DFT results

When Sr4In2Zn6Sn3Ge5 (Fmm2) (+1.5% biaxial strain in the (001) plane, other dimensions held) is calculated with HSE06, the average DOS within approximately ±0.4 eV of the Fermi level is 0.175 states/eV per atom, the E(ε) − E(0) is 4.188 meV/atom and the mean in-plane stress σ∥ (positive = tensile) is 1.804 GPa.
When Bi₂CaHf (No. 12) is calculated with PBEsol, the average DOS within approximately ±0.4 eV of the Fermi level is 0.291 states/eV per atom and the maximum zone-centre vibrational frequency of the computational cell is 181.2 1/cm.
When Be12Au (I4/mmm) is calculated with HSE06, the average DOS within approximately ±0.4 eV of the Fermi level is 0.197 states/eV per atom.
We ran PBEsol on Fe₆Ni₇V (No. 123) and found that its average DOS within approximately ±0.4 eV of the Fermi level is 0.867 states/eV per atom, its spin polarization near the Fermi level is -17.49 % and its maximum atom-resolved spin moment is 2.498 μB.
When the point defect Ge_Ir in IrSn (No. 164) (1 in 18) is calculated with r2SCAN, the average DOS within approximately ±0.4 eV of the Fermi level is 0.426 states/eV per atom.
When alpha-PdTi is calculated with r2SCAN, the average DOS within approximately ±0.4 eV of the Fermi level is 1.074 states/eV per atom.
We ran r2SCAN on Pb substituting for Ge in Pd6Ge2As (P31m) (1 in 12) and found that its average DOS within approximately ±0.4 eV of the Fermi level is 0.257 states/eV per atom.
We ran PBEsol on Ta5Nb5Ru2 (P2/c) (2 + 2 superlattice) and found that its average DOS within approximately ±0.4 eV of the Fermi level is 0.719 states/eV per atom.